Computed values

formula & symmetry & theory & result \\
\hline
GaTe & Cm, No. 8 & optB88-vdW & volume of the unit cell (Z = 4) 250.4 Å³ \\
Cu5NiSn2 & Pm & PET-OMat-S (machine-learned potential) & volume of the unit cell 112.9 Å³; number of atoms in the cell 8 \\
BeCd2Zn3Te6 & P3m1, No. 156 & r²SCAN & volume of the unit cell 356.6 Å³; number of formula units Z 1; volume per atom 29.72 Å³ \\
MgOsO4 & P2/c & PBEsol & volume of the unit cell (Z = 2) 130.1 Å³; volume per atom 10.84 Å³ \\
Hf2Ag & I4/mmm, No. 139 & RPBE & volume of the unit cell (6 atoms) 128.1 Å³; volume per atom 21.35 Å³ \\
Ni4Bi3AsP4 & P1, No. 1 & PET-OMat-S (machine-learned potential) & volume of the unit cell 211.0 Å³; number of atoms in the cell 12; volume per atom 17.58 Å³ \\
Ho2Ni3Ir & R-3m, No. 166 & r²SCAN & volume of the unit cell (hexagonal axes) 277.9 Å³; number of atoms in the cell 18; volume per atom 15.44 Å³ \\
TiVGeC & P-3m1, No. 164 & r²SCAN & volume of the unit cell (8 atoms) 99.92 Å³; volume per atom 12.49 Å³ \\